First-principles data

We ran PBEsol+DMFT on the (111) surface of Ni2As (space group Fm-3m) (9.3 Å film) and found that its Sommerfeld coefficient γ is 7.317 mJ/(mol K²).
When CrHfN (space group P4/nmm) ([001] axis strained uniaxially by -1%) is calculated with PBEsol+DMFT, the Sommerfeld coefficient γ is 5.676 mJ/(mol K²).